formula	symmetry	system	method	remark	result	measured
La3Pd2Sn4	C2/m, #12	-	r2SCAN meta-GGA	-	elastic constant (C46) 3.1 GPa	-
KSb2(PO4)(SO4)2	P-1, #2	(001) surface, top layer O, then S, 2 O, O and K	r2SCAN meta-GGA	-	outer atoms move out from slab middle (O) -0.03 Å	-
Mg14GaSb	Amm2, #38	-	r2SCAN meta-GGA	-	elastic constant (C11) 76.8 GPa; elastic constant (C12) 23.5 GPa; elastic constant (C13) 27.0 GPa; elastic constant (C22) 74.0 GPa; elastic constant (C23) 27.9 GPa; elastic constant (C33) 70.5 GPa	-
trigonal trimagnesium dibismuthide	-	Te-for-Bi substitution	HSE06 hybrid DFT	-	transition level above valence band (+1/0) 0.24 eV; transition level below conduction band (+1/0) 0.00 eV	-
Cd3Sn2Se3TeS	Cm, #8	-	BEEF-vdW	-	hole mass (harmonic mean over directions) 1.292 m_e	-
K6Fe2O5	Cm	-	r²SCAN+U	-	bulk over shear modulus 3.26; longitudinal sound speed 4.25 km/s; transverse sound speed 1.98 km/s; mean sound speed 2.23 km/s; Debye temperature 245 K; minimum lattice thermal conductivity 0.62 W/(m K)	-
Mn5As	Cmmm, #65	-	r2SCAN meta-GGA	-	states at the Fermi level per eV per atom of its element (Mn 3d) 0.49; states at the Fermi level per eV per atom of its element (As 4s) 0.017; states at the Fermi level per eV per atom of its element (As 4p) 0.19	-
junction between β-Al0.5Ga1.5O3 and β-Al0.25In0.25Ga1.5O3, coherently strained to (−201)-oriented β-Ga2O3	-	-	a dielectric-dependent hybrid+SOC	this method failed a lab check: barrier for holes	hole barrier from the first layer into the second -0.101 eV	-
C15 ZrCr2	Fd-3m, #227	-	HSEsol	-	energy of formation 0.17 eV/atom	-
Ag2HfS3	C2/m, #12	-	HSE06 hybrid DFT	-	calculated band gap 2.06 eV	-
LaRh2Bi2	P4/nmm, #129	-	r2SCAN meta-GGA	-	mean Bader basin volume (La) 23.9 Å³; mean Bader basin volume (Rh) 22.2 Å³; mean Bader basin volume (Bi) 25.0 Å³	-
RbMgNpBr6	P-31c, #163	-	r²SCAN+rVV10	-	hole mass (in the ab plane) 20 m_e	-
TiTaGaN	P-6m2, #187	-	r2SCAN meta-GGA	-	wavelength (dip in reflectance) 600 nm; reflectance (dip in reflectance) 48 %	-
CeAgP4O12	P2_1/c, #14	-	r²SCAN+U	-	distance to the next valence band of its spin 0.00 eV; distance to the valence top of the other spin 1.72 eV	-
MnPt9Au2	P4/mmm	+0.75% biaxial strain in the (100) plane	MACE-MPA-0 (machine-learned potential)	-	volume 15.9 Å³/atom	-
metallic silver (Ag)	R-3m, #166	-	r2SCAN meta-GGA	-	unscreened plasma energy of free electrons 9.20 eV; plasmonic quality −ε1/ε2 at 633 nm 7.1; sunlight absorbed by an opaque piece 8 %; daylight through a 10 nm film 54 %; mean interband ε2 from 800 to 2500 nm 1.5	Ag (Fm-3m): plasma energy = 9.1 eV (Drude model parameter)
NiMoF6	R-3, #148	-	r²SCAN+U	-	energy above hull 0.0 meV/atom; density 4.33 g/cm³	-
CrAm2O4	I4/mmm	-	r²SCAN+U	-	nearest neighbours (Cr–O) 1.93 Å; nearest neighbours (Am–O) 2.32 Å	-
K3AgCu2Cl8	C2/m, #12	-	r²SCAN+U+rVV10	-	energy above hull 70 meV/atom; density 2.87 g/cm³	-
CaPdZn3	Cmcm	-	r2SCAN meta-GGA	-	field gradient Vzz (Ca) -2.52 ×10²¹ V/m²; field gradient's asymmetry (Ca) 0.16; quadrupole coupling size (Ca) 2.48 MHz; highest NQR line (Ca) 0.530 MHz; field gradient Vzz (Pd) -9.75 ×10²¹ V/m²; field gradient's asymmetry (Pd) 0.41	-
TaNbBi2	Pmm2, #25	biaxially strained by -1% in the (010) plane	r2SCAN meta-GGA	-	lowest optical phonon at the zone centre (negative if imaginary) 39.16 cm⁻¹	-
Zr3MnRu4	P4/mmm, #123	-	r2SCAN meta-GGA	-	bulk modulus 188 GPa	-
FePd3	R-3m	-	r2SCAN meta-GGA	-	states at the Fermi level per eV per atom of its element (Fe 3d) 0.91; states at the Fermi level per eV per atom of its element (Pd 4d) 0.51	-
La2RhAu3Al4	P-4m2	-	r2SCAN meta-GGA	-	interband ε2 (0.5 eV) 71; interband ε2 (0.75 eV) 48; interband ε2 (1 eV) 33; interband ε2 (1.25 eV) 25; interband ε2 (1.5 eV) 17; interband ε2 (2 eV) 13	-